crystal & space group & functional & volume of the unit cell [Å³] & number of formula units Z \\
\hline
K2Sn2S5 & C2/c, #15 & SCAN & 958.0 & 4 \\